DFT results

formula & space group & functional & unit cell volume [Å³] & number of atoms in the cell \\
\hline
monoclinic La$_{4}$AuGa & P2$_{1}$/m & r²SCAN & 364.7 & 12 \\